| Formula | Symmetry | System | Theory | Remark | Result |
|---|---|---|---|---|---|
| beta-InSe | P63/mmc, no. 194 | fluorine atom occupying a selenium lattice site (F_Se), in the growth limit that most favours this defect | r2SCAN+rVV10 with HSE06 band edges | further charges may be stable | defect formation energy at the valence band maximum (q = +1) 0.47 eV; defect formation energy at the valence band maximum (q = 0) 1.36 eV; defect formation energy at the valence band maximum (q = -1) 2.16 eV |
| Y2NiZn7 | P-4m2, no. 115 | - | TM | - | D(E) averaged from about 0.4 eV below to about 0.4 eV above E_F 0.593 states/eV per atom |
| Bi2Cu(SeO3)4 | P21/c | - | DFT-r2SCAN | - | theoretical smallest valence-to-conduction band separation at the same k-point 2.16 eV |
| CdSiN2 | Pna21 | (110) surface | DFT-r2SCAN | may be polar | surface energy γ 1.92 J/m^2 |
| SmAgPb | P63mc | - | DFT-HSE06 | - | conductivity-to-relaxation-time ratio (undoped, a direction, 300 K) 83 ×10¹⁸ per Ω m s; conductivity-to-relaxation-time ratio (undoped, a direction, 600 K) 83 ×10¹⁸ per Ω m s; conductivity-to-relaxation-time ratio (undoped, a direction, 900 K) 83 ×10¹⁸ per Ω m s; intrinsic σ/τ along c at room temperature 32 ×10¹⁸ per Ω m s; intrinsic σ/τ along c at 600 K 34 ×10¹⁸ per Ω m s; intrinsic σ/τ along c at 900 K 36 ×10¹⁸ per Ω m s |
| Zr3SSe5 | P3m1 | - | r2SCAN+D3(BJ) | without LO-TO splitting | top zone-centre optical mode 315 cm⁻¹ |
| wurtzite ZnO | P63mc | interstitial Cu, in the growth that favours it most | r2SCAN with HSE06 band edges | - | defect formation energy at the valence band maximum (q = +2) 0.14 eV; defect formation energy at the valence band maximum (q = 0) 3.22 eV |
| Rb6Si2O7 | P21/c, no. 14 | - | DFT-r2SCAN | - | effective mass of electrons 0.45 m0 |